Calculated properties

r2SCAN+SOC run on F13 Hf2 Na5 (C2/m), mobile holes (h⁺) (remark: The holes are so heavy that they may hop rather than move in bands, which the calculation assumes) finished: S at carrier concentration 1e+18 cm⁻³ and T = 600 K = 826 μV K⁻¹, S at carrier concentration 1e+19 cm⁻³ and T = 600 K = 628 μV K⁻¹, S at carrier concentration 1e+20 cm⁻³ and T = 600 K = 429 μV K⁻¹, S at carrier concentration 1e+21 cm⁻³ and T = 600 K = 228 μV K⁻¹
r2SCAN+SOC run on Al3 As2 Cu1 Se2 (P-4m2), mobile holes (h⁺) (remark: The undoped crystal's own electrons and holes change the coefficient by 10 μV/K or more up to 10¹⁸ per cm³ at 900 K, and the second set's often at heavier doping and lower temperature too. Those values hang on the gap, and on giving electrons and holes the same relaxation time. r2SCAN usually makes a gap too narrow. HSE06 gives these bands a gap of 1.97 eV) finished: S at carrier concentration 1e+18 cm⁻³ and T = 600 K = 714 μV K⁻¹, S at carrier concentration 1e+19 cm⁻³ and T = 600 K = 516 μV K⁻¹, S at carrier concentration 1e+20 cm⁻³ and T = 600 K = 321 μV K⁻¹, S at carrier concentration 1e+21 cm⁻³ and T = 600 K = 144 μV K⁻¹
r2SCAN+SOC run on KScF4 (C2/m), holes (remark: The holes are so heavy that they may hop rather than move in bands, which the calculation assumes) finished: S at carrier concentration 1e+18 cm⁻³ and T = 600 K = 863 μV K⁻¹, S at carrier concentration 1e+19 cm⁻³ and T = 600 K = 665 μV K⁻¹, S at carrier concentration 1e+20 cm⁻³ and T = 600 K = 466 μV K⁻¹, S at carrier concentration 1e+21 cm⁻³ and T = 600 K = 267 μV K⁻¹
r2SCAN+SOC run on Hg2SO4 (P2/c), electrons finished: S at carrier concentration 1e+18 cm⁻³ and T = 600 K = -480 μV K⁻¹, S at carrier concentration 1e+19 cm⁻³ and T = 600 K = -285 μV K⁻¹, S at carrier concentration 1e+20 cm⁻³ and T = 600 K = -115 μV K⁻¹
HSE06+SOC run on Hg2ZnSe3 (Cc), holes finished: S at carrier concentration 1e+18 cm⁻³ and T = 600 K = 516 μV K⁻¹, S at carrier concentration 1e+19 cm⁻³ and T = 600 K = 385 μV K⁻¹, S at carrier concentration 1e+20 cm⁻³ and T = 600 K = 203 μV K⁻¹, S at carrier concentration 1e+21 cm⁻³ and T = 600 K = 81 μV K⁻¹
HSE06+SOC run on Ba1 Cr2 K2 O8 (R-3m), mobile holes (h⁺) finished: S at carrier concentration 1e+18 cm⁻³ and T = 600 K = 766 μV K⁻¹, S at carrier concentration 1e+19 cm⁻³ and T = 600 K = 567 μV K⁻¹, S at carrier concentration 1e+20 cm⁻³ and T = 600 K = 370 μV K⁻¹, S at carrier concentration 1e+21 cm⁻³ and T = 600 K = 187 μV K⁻¹
HSE06+SOC run on Ba1 O1 Se1 Zn1 (Cmcm), free carriers (electrons) finished: S at carrier concentration 1e+18 cm⁻³ and T = 600 K = -495 μV K⁻¹, S at carrier concentration 1e+19 cm⁻³ and T = 600 K = -302 μV K⁻¹, S at carrier concentration 1e+20 cm⁻³ and T = 600 K = -134 μV K⁻¹
r2SCAN+SOC run on Ba5 In4 S7 Te4 (Imm2), free carriers (electrons) finished: S at carrier concentration 1e+18 cm⁻³ and T = 600 K = -434 μV K⁻¹, S at carrier concentration 1e+19 cm⁻³ and T = 600 K = -245 μV K⁻¹, S at carrier concentration 1e+20 cm⁻³ and T = 600 K = -115 μV K⁻¹
HSE06+SOC run on Bi1 In1 Se3 (R3m), mobile holes (h⁺) finished: S at carrier concentration 1e+18 cm⁻³ and T = 600 K = 490 μV K⁻¹, S at carrier concentration 1e+19 cm⁻³ and T = 600 K = 299 μV K⁻¹, S at carrier concentration 1e+20 cm⁻³ and T = 600 K = 145 μV K⁻¹, S at carrier concentration 1e+21 cm⁻³ and T = 600 K = 81 μV K⁻¹
r2SCAN+SOC run on hexagonal BaZrSe₃ (P6₃/mmc), mobile holes (h⁺) (remark: The undoped crystal's own electrons and holes change the coefficient by 10 μV/K or more up to 10¹⁹ per cm³ at 300 K, up to 10²⁰ at 600 K and up to 10²⁰ at 900 K, and the second set's often at heavier doping and lower temperature too. Those values hang on the gap, and on giving electrons and holes the same relaxation time. r2SCAN can close a real gap. HSE06 gives these bands a gap of 0.02 eV) finished: S at carrier concentration 1e+18 cm⁻³ and T = 600 K = 6 μV K⁻¹, S at carrier concentration 1e+19 cm⁻³ and T = 600 K = 22 μV K⁻¹, S at carrier concentration 1e+20 cm⁻³ and T = 600 K = 136 μV K⁻¹, S at carrier concentration 1e+21 cm⁻³ and T = 600 K = 121 μV K⁻¹
r2SCAN+SOC run on Rb2PtC2 (P-3m1), electrons (remark: The undoped crystal's own electrons and holes change the coefficient by 10 μV/K or more up to 10¹⁹ per cm³ at 900 K, and the second set's often at heavier doping and lower temperature too. Those values hang on the gap, and on giving electrons and holes the same relaxation time. r2SCAN usually makes a gap too narrow. HSE06 gives these bands a gap of 1.49 eV) finished: S at carrier concentration 1e+18 cm⁻³ and T = 600 K = -590 μV K⁻¹, S at carrier concentration 1e+19 cm⁻³ and T = 600 K = -393 μV K⁻¹, S at carrier concentration 1e+20 cm⁻³ and T = 600 K = -206 μV K⁻¹, S at carrier concentration 1e+21 cm⁻³ and T = 600 K = -66 μV K⁻¹
HSE06+SOC run on P6 Sn2 Sr5 (Pbam), mobile holes (h⁺) finished: S at carrier concentration 1e+18 cm⁻³ and T = 600 K = 618 μV K⁻¹, S at carrier concentration 1e+19 cm⁻³ and T = 600 K = 419 μV K⁻¹, S at carrier concentration 1e+20 cm⁻³ and T = 600 K = 222 μV K⁻¹, S at carrier concentration 1e+21 cm⁻³ and T = 600 K = 51 μV K⁻¹
r2SCAN+SOC run on Ag5 Au1 F6 (C2/m), free carriers (electrons) (remark: The undoped crystal's own electrons and holes change the coefficient by 10 μV/K or more up to 10¹⁸ per cm³ at 600 K and up to 10¹⁹ at 900 K, and the second set's often at heavier doping and lower temperature too. Those values hang on the gap, and on giving electrons and holes the same relaxation time. r2SCAN usually makes a gap too narrow. HSE06 gives these bands a gap of 1.76 eV) finished: S at carrier concentration 1e+18 cm⁻³ and T = 600 K = -557 μV K⁻¹, S at carrier concentration 1e+19 cm⁻³ and T = 600 K = -423 μV K⁻¹, S at carrier concentration 1e+20 cm⁻³ and T = 600 K = -229 μV K⁻¹, S at carrier concentration 1e+21 cm⁻³ and T = 600 K = -68 μV K⁻¹
HSE06+SOC run on 2H-LiNbS₂ (P6₃/mmc), free carriers (electrons) finished: S at carrier concentration 1e+18 cm⁻³ and T = 600 K = -670 μV K⁻¹, S at carrier concentration 1e+19 cm⁻³ and T = 600 K = -473 μV K⁻¹, S at carrier concentration 1e+20 cm⁻³ and T = 600 K = -279 μV K⁻¹, S at carrier concentration 1e+21 cm⁻³ and T = 600 K = -116 μV K⁻¹
r2SCAN+SOC run on Ag1 In1 S1 Se1 (I2₁2₁2₁), mobile holes (h⁺) (remark: The undoped crystal's own electrons and holes change the coefficient by 10 μV/K or more up to 10¹⁸ per cm³ at 600 K and up to 10¹⁹ at 900 K, and the second set's often at heavier doping and lower temperature too. Those values, of which some even have their sign reversed, hang on the gap, and on giving electrons and holes the same relaxation time. r2SCAN usually makes a gap too narrow. HSE06 gives these bands a gap of 1.23 eV) finished: S at carrier concentration 1e+18 cm⁻³ and T = 600 K = 621 μV K⁻¹, S at carrier concentration 1e+19 cm⁻³ and T = 600 K = 436 μV K⁻¹, S at carrier concentration 1e+20 cm⁻³ and T = 600 K = 255 μV K⁻¹, S at carrier concentration 1e+21 cm⁻³ and T = 600 K = 122 μV K⁻¹
HSE06+SOC run on BaAgBiTe3 (P21/m), holes finished: S at carrier concentration 1e+18 cm⁻³ and T = 600 K = 145 μV K⁻¹, S at carrier concentration 1e+19 cm⁻³ and T = 600 K = 413 μV K⁻¹, S at carrier concentration 1e+20 cm⁻³ and T = 600 K = 224 μV K⁻¹